First-principles data

| Formula | Symmetry | Theory | Modulus of the copper nuclear quadrupole coupling e²Qq/h [MHz] | Highest Cu NQR frequency [MHz] | Principal EFG component V_zz at the Be site [×10²¹ V/m²] | Asymmetry parameter of the electric field gradient at Be | Modulus of the beryllium nuclear quadrupole coupling e²Qq/h [MHz] | Highest Be NQR frequency [MHz] |
|---|---|---|---|---|---|---|---|---|
| scandium copper beryllium phosphide ScCuBeP2 | P3m1 | r2SCAN | 6.90 | 3.45 | -0.04 | 0.00 | 0.056 | 0.028 |